Simulation summary

Sr2TiO3F2 [P4/nmm], Nb-on-Ti substitution (NbTi) by r2SCAN with HSE06 band edges (remark: further charges may be stable) => number of unpaired spins in charge state +1 0.00, number of unpaired spins in charge state 0 1
calcium indium phosphide (CaIn2P2) [P6_3/mmc], P vacancy (VP) by r2SCAN with HSE06 band edges => number of unpaired spins in charge state +1 0.00, number of unpaired spins in charge state 0 1, number of unpaired spins in charge state -1 0.00, number of unpaired spins in charge state -2 1, number of unpaired spins in charge state -3 0.00
Na3NdSc2Te6 [C2/m], Zr on Sc's site by r2SCAN+rVV10 with HSE06 band edges => number of unpaired spins in charge state +1 0.00, number of unpaired spins in charge state 0 1, number of unpaired spins in charge state -1 2
yttrium gallium oxide (Y4Ga2O9) [P2_1/c], O self-interstitial (O_i) by r2SCAN with HSE06 band edges => number of unpaired spins in charge state +1 1, number of unpaired spins in charge state 0 0.00, number of unpaired spins in charge state -2 0.00
yttrium magnesium aluminum selenide (YMgAlSe4) [Imma], N-on-Se substitution (NSe), Wyckoff position 8h (0, 0.01, 0.75) by r2SCAN+rVV10 with HSE06 band edges (remark: further charges may be stable) => number of unpaired spins in charge state 0 1, number of unpaired spins in charge state -1 0.00
CuHg2GaS4 [I-4], Cu on Ga's site by r2SCAN with HSE06 band edges (remark: further charges may be stable) => number of unpaired spins in charge state 0 2, number of unpaired spins in charge state -1 1
Mg2InPN4 [Pmn2_1], antisite In on the N sublattice (InN), 4b site (0.21, 0.82, 0.1) by r2SCAN with HSE06 band edges (remark: further charges may be stable) => number of unpaired spins in charge state +4 0.00, number of unpaired spins in charge state +3 1, number of unpaired spins in charge state +2 0.00, number of unpaired spins in charge state +1 1, number of unpaired spins in charge state 0 0.00, number of unpaired spins in charge state -1 1
Mg2SnGeP4 [I-4], Sb-on-Sn substitution (SbSn) by r2SCAN with HSE06 band edges => number of unpaired spins in charge state +1 0.00, number of unpaired spins in charge state 0 1, number of unpaired spins in charge state -1 0.00